Simulation summary

O3RuSr [Pnma]
functional: DFT (r2SCAN)
unit cell volume: 242.6 Å³
number of atoms in the cell: 20

Se6SnTiZr [P3m1]
functional: r²SCAN+rVV10
volume of the unit cell (9 atoms): 223.3 Å³

InSbNAs [R3m]
functional: MACE-MPA-0 (machine-learned potential)
remark: doubtful: it relaxed to a cell whose proportions differ from the given one's by over 8%
cell volume (hexagonal axes, 12 atoms): 331.1 Å³

AlB2 [P6/mmm]
functional: DFT (LDA)
conventional cell volume (3 atoms): 24.89 Å³

LiGaSeS [Cm]
functional: DFT-PBE
conventional cell volume (Z = 4): 356.4 Å³

1T-HfSe2
functional: DFT (LDA)
unit cell volume (3 atoms): 70.08 Å³

CsKLi2Se4Ti [P2]
functional: DFT (r2SCAN)
volume of the conventional unit cell (Z = 1): 265.1 Å³

Ba2Ag2AsSb [P-6m2]
functional: DFT-PBEsol
unit-cell volume (6 atoms): 171.5 Å³
volume per atom: 28.58 Å³

Al6CaIr2Sr [Amm2]
functional: r²SCAN+rVV10
cell volume V: 398.2 Å³
number of formula units Z: 2
volume per atom: 19.91 Å³

Co4Cu3Ni [Immm]
functional: EAM (force field)
unit cell volume: 181.4 Å³
number of atoms in the cell: 16

MoSe4W [Pmma]
functional: rev-vdW-DF2
unit cell volume: 247.2 Å³
number of formula units Z: 2
volume per atom: 20.60 Å³

LaPt4Zn [F-43m]
functional: DFT (r2SCAN)
unit cell volume (24 atoms): 441.4 Å³